Ta4TlLi4Cs7O16 (P1) | r²SCANh | frequency of the lowest-lying optic mode at the zone centre 19 cm-1 | maximum zone-center phonon frequency with LO-TO splitting 886 cm-1
RuFe3Sc2 (P6_3/mmc) | DFT (r2SCAN) | frequency of the lowest-lying optic mode at the zone centre 114 cm-1 | ω_max(Γ) without LO-TO splitting 315 cm-1